Simulation summary

Q: What does r2SCAN+SOC give for Ir5 Ta3 Ti3 W1 (Cmmm) (superlattice with 2/2 periodicity) (remark: doubtful: it includes the strain energy of another functional's geometry)?
A: The formation energy is -0.64 eV per atom.

Task: estimate the r²SCAN result for thiospinel Lu2FeS4.
Answer: mean Bader charge (Lu) 1.98 e, mean Bader charge (Fe) 1.17 e and mean Bader charge (S) -1.28 e

Q: What does HSE06 give for the (10-10) surface of Y3Rh2NiIn3 (P-62m) (19.3 Å film) (remark: doubtful: it includes the strain energy of another functional's geometry)?
A: The surface energy is 1.39 J/m².

Task: estimate the r²SCAN result for Ca1 Hf2 Ni9 (R-3m).
Answer: states at the Fermi level 0.78 per eV per atom